Computed values

compound	symmetry	case	functional	result
HgZn2S2Te	Imm2	-	MACE-MPA-0 (machine-learned potential)	lowest optical phonon at the zone centre (negative if imaginary) 43.45 cm⁻¹
Nb2Ba2O7	C2/m	at 12 GPa	DFT (r2SCAN)	lowest optical phonon at the zone centre (negative if imaginary) 29.80 cm⁻¹
KNa4F5	R-3m	-	DFT (PBEsol)	lowest optical phonon at the zone centre (negative if imaginary) 75.93 cm⁻¹; mean electronic relative permittivity 1.946; long-wavelength refractive index (mean over directions) 1.395; birefringence (extraordinary less ordinary index) 0.001
N2SeS2O2	C2/c	at 1.5 GPa	PET-OMat-S+D3(BJ) (machine-learned potential)	lowest optical phonon at the zone centre (negative if imaginary) 69.82 cm⁻¹